Simulation summary

Compound, Space group, Functional, Result
orthorhombic Sc₄Bi₃Te, "Cmmm, #65", r2SCAN+rVV10, unit cell volume (Z = 2) 421.8 Å³
rhombohedral La₂PtNi₃, "R3̄m, #166", MACE-MPA-0 (machine-learned potential), "unit cell volume (hexagonal axes, Z = 3) 316.6 Å³"